Calculated properties

Crystal  Space group  Method  Result
ZrSnSe4  P-3m1  PBE+D3(BJ)  unit cell volume 300.2 Å³; number of atoms in the cell 12
PbGa2Se2Te2  Cccm  HISS  unit cell volume 822.6 Å³; number of formula units Z 4
hcp Ru  P63/mmc  vdW-DF3-opt1  unit cell volume 26.91 Å³; number of atoms in the cell 2; volume per atom 13.46 Å³
LaIrZn  P-62m  PET-OMat-S (machine-learned potential)  unit cell volume (9 atoms) 191.0 Å³; volume per atom 21.23 Å³
Hg4Se3S5O28  P1  HSE06+D3  unit cell volume 655.6 Å³; number of formula units Z 1
Nb2Co7  C2/m  PBEsol  unit cell volume 209.9 Å³; number of formula units Z 2
L12 TiAl3  Pm-3m  PET-OMAD-S (machine-learned potential)  unit cell volume 61.58 Å³; number of formula units Z 1
TiVGe4  F222  PBE  unit cell volume 371.2 Å³; number of atoms in the cell 24
ordered ZrGe0.5Si0.5S  P-4m2  PBEsol  unit cell volume 101.3 Å³; number of atoms in the cell 6; volume per atom 16.88 Å³
Pb3Mg3S2Se4  Cm  SevenNet-l3i5 (machine-learned potential)  unit cell volume 753.0 Å³; number of atoms in the cell 24
CaY2Ag6  P6/mmm  PBEsol  unit cell volume (Z = 1) 192.2 Å³
ScTi2Ni3  P4/mmm  MACE-MPA-0 (machine-learned potential)  unit cell volume (6 atoms) 87.08 Å³
In2GaN3  I-4m2  r2SCAN  unit cell volume (12 atoms) 169.0 Å³; volume per atom 14.08 Å³
Zn3Al2Cr12Se24  I-4m2  r2SCAN  unit cell volume 1747 Å³; number of formula units Z 2
LaMgNi2Ga2  C2/m  HSE12s  unit cell volume (12 atoms) 218.0 Å³
gamma-Sr2GeSe4  -  PBEsol  unit cell volume 789.3 Å³; number of atoms in the cell 28
InGaAl2Sb4  Pmm2  PBEsol  unit cell volume 242.9 Å³; number of formula units Z 1
Pd16AlBi7  I4mm  r2SCAN  unit cell volume (48 atoms) 871.7 Å³
InGaNBi  P3m1  r2SCAN  unit cell volume (Z = 1) 94.47 Å³
Ba4SrPbCa2Se6S2  P1  HSE06  unit cell volume (16 atoms) 502.0 Å³
cubic Li2S  -  PBE+D2  unit cell volume 185.4 Å³; number of atoms in the cell 12; volume per atom 15.45 Å³
CoAg  P-6m2  PET-OMat-S (machine-learned potential)  unit cell volume (2 atoms) 29.10 Å³
Ca4Ga7AlO16  P21  r2SCAN  unit cell volume 723.5 Å³; number of formula units Z 2
MgCoNi  Cmcm  r2SCAN  unit cell volume (Z = 8) 314.6 Å³
GaAl2BP4  Amm2  PBEsol  unit cell volume 287.9 Å³; number of atoms in the cell 16
PbSn2HgSe4  Cmmm  PBEsol  unit cell volume (16 atoms) 414.5 Å³
Re6IrPd  P-6m2  SevenNet-l3i5 (machine-learned potential)  unit cell volume 119.6 Å³; number of atoms in the cell 8; volume per atom 14.94 Å³
InZrSc5Sn  Amm2  r2SCAN  unit cell volume 365.5 Å³; number of formula units Z 2; volume per atom 22.84 Å³
P4O3S6  P21/m  r2SCAN+D4  unit cell volume 553.3 Å³; number of atoms in the cell 26
CoZn  Pm-3m  MACE-MPA-0 (machine-learned potential)  unit cell volume 24.13 Å³; number of formula units Z 1; volume per atom 12.06 Å³
Au2PbP2  Cmcm  PBEsol  unit cell volume (Z = 4) 412.4 Å³; volume per atom 20.62 Å³
L10 VIr  -  PBEsol  unit cell volume 27.00 Å³; number of atoms in the cell 2